Simulation summary

[r²SCAN] Ta3In [P4/mmm], +1.2% biaxial strain in the (100) plane (remark: without LO-TO splitting): highest zone-center phonon frequency = 181 cm⁻¹